spinel CdIn2Se4 (Fd-3m), temperature: 600, bands: hse06, carriers: holes, doping: 19 by AMSET without the carriers' screening of phonons (r2SCAN's bands fitted to HSE06's, with spin-orbit coupling) → mobility of holes at 600 K by AMSET 4 cm²/(V s), mobility of holes at 600 K by AMSET along the second-best axis 4 cm²/(V s), share of polar phonons in the pure crystal's scattering of holes at 600 K 93 %, rate at which polar phonons scatter holes in the pure crystal at 600 K 261.6 per ps, mobility with 10¹⁹ holes per cm³ at 600 K by AMSET 3 cm²/(V s), conductivity with 10¹⁹ holes per cm³ at 600 K by AMSET 5 S/cm